Calculated properties

With r²SCAN, we obtain for E-type Tb2Si2O7 (Pnma, #62) a unit cell volume of 566.7 Å³ and a number of formula units Z of 4.
With GGA-PBEsol, we obtain for L12 AlFe3 a unit cell volume (Z = 1) of 46.64 Å³ and a volume per atom of 11.66 Å³.
With r²SCAN+U, we obtain for FeLiP2O7 (C2, #5) a volume of the unit cell of 232.3 Å³ and a number of atoms in the cell of 22.
Calculations on the Mg-Sc-Ag compound Mg4Sc3Ag (Im-3m, #229) with SevenNet-l3i5 (machine-learned potential) yield a volume of the conventional unit cell (16 atoms) of 355.1 Å³.
With HSEsol, we obtain for cubic pyrochlore AgSbO3 a conventional cell volume (Z = 16) of 1061 Å³ and a volume per atom of 13.26 Å³.
With r²SCAN+rVV10, we obtain for the rubidium palladium sulfide Rb2PdS8 (I4_1/acd, #142) a cell volume (Z = 8) of 2337 Å³.
Calculations on D022 Al3Ta (I4/mmm, #139) with r²SCAN+D4 yield a cell volume of 124.2 Å³ and a number of atoms in the cell of 8.
With r²SCAN, we obtain for the Gd-Co-Sn compound Gd3CoSn (Pm-3m, #221) a unit cell volume of 135.2 Å³, a number of formula units Z of 1 and a volume per atom of 27.03 Å³.
Calculations on VN2Br2 (Immm, #71) with r²SCAN+rVV10 yield a volume of the unit cell of 215.6 Å³ and a number of formula units Z of 2.
With PET-MAD-S 1.6 (machine-learned potential), we obtain for Nb4N5 (I4/m) a unit cell volume (Z = 2) of 202.0 Å³ and a volume per atom of 11.22 Å³.
Calculations on the Cu-In-Sn-Bi compound Cu4In3Sn3Bi2 (Cm, #8) with GGA-PBEsol yield a unit cell volume (Z = 2) of 533.0 Å³.
With rev-vdW-DF2, we obtain for NaAuTe (Cmcm) a volume of the conventional unit cell of 353.2 Å³ and a number of formula units Z of 4.
Calculations on ZnCoCr4O8 (F-43m) with r²SCAN+U yield a conventional cell volume (56 atoms) of 579.6 Å³.
Calculations on Sc3Sb2Se (Immm) with r²SCAN+SOC yield a unit cell volume of 285.1 Å³ and a number of formula units Z of 2.
Calculations on BaInSb (I41md) with GGA-PBEsol yield a volume of the conventional unit cell of 419.0 Å³, a number of atoms in the cell of 12 and a volume per atom of 34.92 Å³.
With PET-MAD-S 1.6 (machine-learned potential), we obtain for the Ti-Ta-Nb-Ru compound TiTaNbRu3 (P4mm, #99) a cell volume of 92.81 Å³ and a number of atoms in the cell of 6.